When BaFe2O4 (space group No. 36) is calculated with r²SCAN+U, the S11 at 0 K is 12.4 1/TPa, the S22 at 0 K is 11.3 1/TPa, the S33 at 0 K is 12.3 1/TPa, the S12 at 0 K is -3.50 1/TPa, the S13 at 0 K is -1.89 1/TPa and the S23 at 0 K is -5.48 1/TPa.
When Na3SbSe3 (space group No. 198) is calculated with HSE06, the theoretical band gap is 2.7 eV.
We ran HSE06 on VC10O6N3H8 (space group No. 5) and found that its theoretical minimum direct band gap is 4.13 eV and its theoretical E_gap with SO coupling is 4.08 eV.
When Ti3PdN (space group Pm-3m) is calculated with r²SCAN, the ε′(633 nm) is -1.0 and the imaginary relative permittivity (2nk) at 633 nm is 20.
When Ag2Pt5 (space group No. 139) is calculated with N12, the DOS near E_F (about ±0.2 eV) is 1.240 states/eV per atom.
We ran r²SCAN on Ac2MgMnS6 (space group No. 14) and found that its mean energy of the filled sulfur 3p states measured from the valence band edge is -2.20 eV.
We ran r²SCAN+rVV10 on AgCu(NH3)4(SCN)3 (space group No. 12) and found that its minimum nitrogen–hydrogen bond distance d_min is 1.02 Å, its minimum carbon–nitrogen bond distance d_min is 1.17 Å, its minimum carbon–sulfur bond distance d_min is 1.63 Å, its minimum copper–nitrogen bond distance d_min is 2.02 Å and its minimum silver–sulfur bond distance d_min is 2.56 Å.
We ran PBEsol on Fe3CoPt2Ni2 (space group Pmmm) (+0.75% uniaxial strain along [100]) and found that its distance from Fe to its farthest first-shell neighbor is 2.596 Å and its mean strain normal to the load axis is -0.275 %.